First-principles data

(COS)2(CO2)9 (space group P-1) / r²SCAN+rVV10 / conventional cell volume (66 atoms) 990.7 Å³
MoGe (space group Pm-3m) / PET-OMat-S (machine-learned potential) / cell volume (2 atoms) 30.60 Å³ / volume per atom 15.30 Å³
HP3-silicon disulfide / r²SCAN+rVV10 / cell volume V 260.3 Å³ / number of formula units Z 4 / volume per atom 21.69 Å³
InAlN2 (space group P-3m1) / LDA / conventional cell volume 97.68 Å³ / number of formula units Z 2
SrTiO3 (space group R3m) / r2SCAN / unit cell volume (hexagonal axes) 179.5 Å³ / number of formula units Z 3
Sr6Bi2AsI3 (space group C2/m) / r²SCAN+rVV10 / unit-cell volume 928.8 Å³ / number of atoms in the cell 24
RuZn4Cd2 (space group I4/mmm) / MACE-MPA-0 (machine-learned potential) / conventional cell volume (Z = 2) 245.0 Å³ / volume per atom 17.50 Å³
HfZrTiTe6 (space group P312) / optB88-vdW / conventional cell volume 276.4 Å³ / number of formula units Z 1
W3Sn (space group Pm-3n) / PET-OMat-S (machine-learned potential) / unit cell volume 136.5 Å³ / number of atoms in the cell 8
CrB-type yttrium monosilicide (space group Cmcm) / PBE / unit cell volume 173.4 Å³ / number of formula units Z 4
LiZnVF6 (space group P4_2nm) / PBE+U / unit cell volume 210.6 Å³ / number of formula units Z 2
HfFeIrAl (space group F-43m) / r2SCAN / volume of the unit cell 232.2 Å³ / number of formula units Z 4 / volume per atom 14.51 Å³
PbCdOCl2 (space group P2_1/c) / r2SCAN / cell volume V 459.3 Å³ / number of atoms in the cell 20 / volume per atom 22.97 Å³
tetradymite (Bi2Te2S) (space group R-3m) / r²SCAN+D4 / cell volume V (hexagonal axes, Z = 3) 483.9 Å³
InAsO4 (indium(III) arsenate) (space group I4_1/a) / LDA / unit-cell volume (Z = 4) 252.6 Å³
Ag2ClBr (space group R-3m) / PBE / unit cell volume (hexagonal axes, 12 atoms) 281.6 Å³
NbWS4 (space group Cm) / PBE+D3(BJ) / unit cell volume (12 atoms) 213.2 Å³
ordered Zn0.75Cd0.25 (space group Pm-3m) / optB88-vdW / cell volume (4 atoms) 69.51 Å³ / volume per atom 17.38 Å³
Ba2Au (space group P-3m1) / PBE / unit cell volume 151.5 Å³ / number of atoms in the cell 3
InNa7O4 (space group Cmmm) / SevenNet-l3i5 (machine-learned potential) / unit cell volume 419.0 Å³ / number of formula units Z 2
CdAu3 (space group Pm-3m) / PBE / volume of the unit cell (4 atoms) 74.64 Å³ / volume per atom 18.66 Å³
Ta2Mn (space group I4/mcm) / MS0 / conventional cell volume 187.6 Å³ / number of atoms in the cell 12
PdAgGa2 (space group C2/m) / r2SCAN / unit cell volume 2011 Å³ / number of formula units Z 30
Er3NiGa3Si2 (space group P-62m) / r2SCAN / unit-cell volume (9 atoms) 162.5 Å³
Be7B26 (space group P1) / r²SCANh / volume of the conventional unit cell (Z = 1) 244.9 Å³
Ta3NbC4 (space group Cmmm) / LAK / unit cell volume 182.1 Å³ / number of formula units Z 2
MgAu2In2 (space group Pmmn) / r2SCAN / unit cell volume (10 atoms) 212.2 Å³
Pb2SiO4 (lead orthosilicate) (space group Pnma) / r2SCAN / volume of the unit cell 431.0 Å³ / number of atoms in the cell 28 / volume per atom 15.39 Å³
YMgZn11 (space group C2/m) / r2SCAN / cell volume V (Z = 2) 406.9 Å³
CuGeBi2 (space group I-42d) / r2SCAN / volume of the conventional unit cell (16 atoms) 474.2 Å³ / volume per atom 29.64 Å³
Pd3Nb2S8 (space group Pbam) / PBE / unit cell volume (Z = 2) 560.1 Å³
MgSeO4 (magnesium selenate) (space group I-4) / r²SCAN+D3(BJ) / conventional cell volume (12 atoms) 212.2 Å³ / volume per atom 17.68 Å³